DFT results

When Ca3GaP3 (space group Cmce) (T = 600 K) is calculated with r²SCAN, the κL is 1.6 W/mK, the lattice thermal conductivity κ_pure of isotopically pure material is 1.6 W/mK, the polycrystalline lattice thermal conductivity (100 nm grain size) is 1.2 W/mK, the lattice thermal diffusivity αL is 0.90 mm²/s, the heat capacity at constant volume (Cv) is 1.74 MJ/(m³ K) and the heat-capacity-weighted mean anharmonic linewidth relative to frequency (%) is 4.7. When PtGe2 (space group Pnnm) is calculated with r²SCAN, the thermal pressure slope ∂Pth/∂T along a at 300 K is 4.0 MPa/K, the b-axis thermal pressure coefficient at 300 K is 3.4 MPa/K and the thermal pressure coefficient along the c axis at 300 K is 4.8 MPa/K. When diffusion of the Zr_Hf-v_Hf complex in polar orthorhombic HfO2 (-4 charge state) is calculated with r²SCAN (remark: The r2SCAN search in 96 sites also met a path whose top is at only about 2.3 eV), the migration barrier in the (0 1 0) plane is 2.77 eV, the highest saddle-point energy for solute jumps is 2.73 eV and the migration barrier ΔEm in all three dimensions (upper limit) is 4.10 eV. We ran r2SCAN+U on CoO (space group R-3m) (T = 600 K) and found that its κL is 9.1 W/mK, its lattice thermal conductivity κ_pure of isotopically pure material is 9.1 W/mK, its polycrystalline lattice thermal conductivity (100 nm grain size) is 6.9 W/mK, its lattice thermal diffusivity αL is 2.2 mm²/s, its heat capacity at constant volume (Cv) is 4.08 MJ/(m³ K) and its heat-capacity-weighted mean anharmonic linewidth relative to frequency (%) is 5.9. We ran HSE on TiTa2NiSi4 (space group Pmm2) (P = 1.5 GPa) and found that its volume per atom is 14.3 A^3/atom. When Sr2CaPd2 (space group Immm) is calculated with r²SCAN, the bare conduction-electron plasma energy Ep is 3.39 eV, the smallest principal value of unscreened ħω_p is 2.94 eV, the lowest plasmon energy is 5.74 eV, the localized surface plasmon resonance quality factor −ε1/ε2 at 633 nm is 0.63, the percentage of solar radiation absorbed by an opaque slab is 45 % and the fraction of daylight transmitted by a 10-nm-thick film is 48 %. We ran r2SCAN+rVV10 on amorphous Ta84W16 oxide (remark: a learned potential made the glass) and found that its material density is 6.882 g/cc, its Young modulus is 74.298 GPa, its average cation coordination number is 5.503, its mean bond length ⟨d⟩ is 1.935 Å and its formation energy per atom is -2.873 eV/atom. We ran r2SCAN+rVV10 with HSE06 band edges on aluminum incorporated on the silicon sublattice in stannite-type Cu2ZnSiTe4 and found that its (0/-) acceptor level above the valence band is 0.04 eV and its (0/-) acceptor level below the conduction band is 0.99 eV.